crystal & symmetry & theory & result \\
\hline
Nb$_{5}$W$_{4}$Fe & P4/mmm & DFT-r2SCAN & plasma frequency 5.48 eV; √⟨v_F²⟩ 5.81 ×10⁵ m/s; ρ·λ 10.5 ×10⁻¹⁶ Ω m²; minimum plasma energy ħω_p 4.01 eV; highest plasma frequency ω$_{p}$ in any direction 6.08 eV; ρ$_{0λ}$ along the best axis 8.57 ×10⁻¹⁶ Ω m² \\
Mn3Pt4Al & I4/mmm & DFT-r2SCAN & Mn 3d projected DOS at the Fermi level (states/eV per Mn atom) 0.13; Pt 5d projected DOS at the Fermi level (states/eV per Pt atom) 0.10; Al 3p projected DOS at the Fermi level (states/eV per Al atom) 0.17 \\